hexagonal AlBTi2 (space group P6_3/mmc, No. 194) by MACE-MPA-0 (machine-learned potential) => elastic stiffness constant C44 79.92 GPa, Poisson's ratio (Hill) 0.300, v_L (polycrystal) 6.913 km s⁻¹, isotropic aggregate V_S 3.694 km s⁻¹, Debye temperature (elastic) 502.3 K
tetragonal MoSe4Sr (space group I4_1/a, No. 88) by PET-OMAD-S (machine-learned potential) => softest optical mode frequency at q = 0 (negative if unstable) 14.69 1/cm
cubic Fe3Rh (space group Pm-3m, No. 221) by r2SCAN => mean atomic volume 12.5 Å³/atom
tetragonal bismuth oxyiodide (space group P4/nmm, No. 129) by r2SCAN+D4, averaged at 300 K => average effective mass of holes 0.75 mₑ
monoclinic Hf7O20Sn3 (space group P2/c, No. 13) by r2SCANh => theoretical minimum direct band gap 4.11 eV, ρ_calc 8.83 g/cc, formation energy with respect to competing phases 25 meV per atom
cubic F6FeNb (space group Fm-3m, No. 225) by PBE => magnetic moment per atom 0.38 μ_B/atom
cubic Cl3CuK4 (space group Pm-3m, No. 221) by r2SCAN+rVV10 => ρ_calc 2.15 g/cc, formation energy with respect to competing phases 201 meV per atom, E_coh 2.98 eV/atom
hexagonal AgCaSb (space group P6_3mc, No. 186) by r2SCAN, harmonic => min ω_opt(Γ) (r2SCAN, < 0 if imaginary) 64 1/cm, r2SCAN maximum zone-center phonon frequency without the nonanalytic correction 218 1/cm, lowest cell-doubling phonon frequency (r2SCAN, negative if imaginary) 40 1/cm, largest imaginary phonon frequency (r2SCAN, given as negative, 0 if none) 0 1/cm, highest r2SCAN phonon frequency 218 1/cm, mean phonon wavenumber at the r²SCAN level 116 1/cm